r²SCAN with HSE06 band edges gives an Al-on-Mg substitution (Al_Mg) in Mg₃MoN₄ [Pmn2₁] (Wyckoff position 4b (0.25, 0.33, 0.5), chemical potentials fixed by the host's decomposition products) (remark: further charges may be stable) a formation energy with Fermi level in mid gap of 0.47 eV.
r²SCAN with HSE06 band edges gives a Li-on-Cd substitution (Li_Cd) in brannerite CdV₂O₆ (in the growth limit that most favours this defect) (remark: further charges may be stable) a formation energy with Fermi level in mid gap of 0.74 eV.
r²SCAN with HSE06 band edges predicts that Cd on the Zn site (Cd_Zn) in ordered Cd₀.₅Zn₀.₅S [P4̄m2] (in the growth limit that most favours this defect) has a formation energy with Fermi level in mid gap of 0.01 eV.
r²SCAN+rVV10 with HSE06 band edges gives Te on Se's site in Zn3Te2Se [Cc] (in the growth that favours it most) a formation energy with Fermi level in mid gap of 0.03 eV.
r²SCAN with HSE06 band edges predicts that a Sc self-interstitial (Scᵢ) in Sc₂(CN₂)₃ [R3̄c] (host decomposition products as atomic reservoirs) (remark: further charges may be stable) has a formation energy with Fermi level in mid gap of 1.47 eV.
r²SCAN+rVV10 with HSE06 band edges gives a La-on-Sr substitution (La_Sr) in Ra₂SrSe₃ [P3̄m1] (in the growth limit that most favours this defect) a formation energy with Fermi level in mid gap of -0.99 eV.
r²SCAN with HSE06 band edges gives H in an interstitial position (Hᵢ) in YCuSe₂ [P2/m] (in the growth limit that most favours this defect) (remark: further charges may be stable) a formation energy with Fermi level in mid gap of 1.94 eV.
r²SCAN with HSE06 band edges predicts that a N-on-Se substitution (N_Se) in Cu₂ZnSnSeS₃ [P1] (in the growth limit that most favours this defect) (remark: further charges may be stable) has a formation energy with Fermi level in mid gap of 2.73 eV.
r²SCAN+rVV10 with HSE06 band edges predicts that a N-on-Te substitution (N_Te) in rhombohedral GeTe (in the growth limit that most favours this defect) has a formation energy with Fermi level in mid gap of 2.02 eV.
r²SCAN with HSE06 band edges predicts that a missing Ru atom (V_Ru) in RuPS [P2₁/c] (in the growth limit that most favours this defect) (remark: further charges may be stable) has a formation energy with Fermi level in mid gap of 3.14 eV.
r²SCAN with HSE06 band edges gives a missing Ag atom (V_Ag) in AgCuAl₂O₄ [P6̄m2] (in the growth limit that most favours this defect) (remark: further charges may be stable) a formation energy with Fermi level in mid gap of 0.12 eV.
r²SCAN+rVV10 with HSE06 band edges gives a missing Ag atom (V_Ag) in AgGaP₂Se₆ [P3̄1c] (in the growth limit that most favours this defect) (remark: further charges may be stable) a formation energy with Fermi level in mid gap of 0.11 eV.
r²SCAN+rVV10 with HSE06 band edges predicts that a missing Zn atom (V_Zn) in Mg₂ZnTe₃ [Cc] (in the growth limit that most favours this defect) has a formation energy with Fermi level in mid gap of 1.04 eV.
r²SCAN with HSE06 band edges predicts that a missing Cu atom (V_Cu) in Cu₂ZnSiTe₃S [Cm] (in the growth limit that most favours this defect) has a formation energy with Fermi level in mid gap of 0.01 eV.
r²SCAN+rVV10 with HSE06 band edges gives a missing Ba atom (V_Ba) in Ba₂GeP₂ [P2₁/c] (4e position (0.48, 0.66, 0.1), grown under conditions most conducive to this defect) a formation energy with Fermi level in mid gap of 1.63 eV.
r²SCAN with HSE06 band edges gives a Si self-interstitial (Siᵢ) in SrSiN₂ [P2₁/c] (in the growth limit that most favours this defect) (remark: further charges may be stable) a formation energy with Fermi level in mid gap of 5.59 eV.